DFT results

crystal, space group, case, functional, Wulff-averaged surface energy [J/m2], fractional area of the dominant set of symmetry-equivalent faces on the Wulff polyhedron [%], flatness of the Wulff construction, crystal elongation from the Wulff construction, sphericity of the Wulff shape, E_form (5 nm NP) [eV per atom]
CdSiP2, "P-4m2, #115", face: (0 0 1), r²SCAN+rVV10, 0.80, 61, 1, 1.08, 0.93, -0.040
Na2SiAs2, "Ibam, #72", -, r²SCAN+rVV10, 0.48, 31, 1.12, 1.34, 0.92, -0.375